DFT results

With LDA, we obtain for zinc blende SnC [F-43m] a mixing energy relative to C and Sn in the Fd-3m structure of 762.6 meV per atom.

Calculations on cubic SrNiSi [P2₁3] with r²SCAN yield a calculated energy band gap of 0.00 eV.

Calculations on tetragonal MoIr₂Al [P4/mmm] with HSE yield a wavenumber of the lowest-lying optical phonon at the Brillouin zone centre (negative if imaginary) of 115.4 cm^-1.

With r²SCAN, we obtain for Au2In3Ga9 [Immm] a DOS at EF with SOC of 0.35 per eV per atom.

Calculations on rhombohedral Na₃Pt₁₀Si₅ [R32] with r²SCAN yield a dNN(Pt–Si) of 2.36 Å and a dNN(Na–Pt) of 2.90 Å.

Calculations on CoNi9Cu2 [P4/mmm] with r²SCAN yield a plasma energy ħω_p of 5.87 eV, a √⟨v_F²⟩ of 3.97 ×10⁵ m/s, an interconnect figure of merit ρλ of 8.08 ×10⁻¹⁶ Ω m², a minimum plasma frequency of 5.82 eV, a largest principal value of ωp of 5.90 eV and a ρ0λ along the best axis of 7.80 ×10⁻¹⁶ Ω m².

Calculations on Sr2RhO4 [I4/mmm] with r2SCAN+DMFT at 600 K yield a magnetic-ion contribution to the states at the poorer edge of the DMFT gap (0 if there is no gap or a wide band sets it) of 0.00 %.

Calculations on GeClF [P213] with r²SCAN yield a ΔHf of -1.47 eV/atom.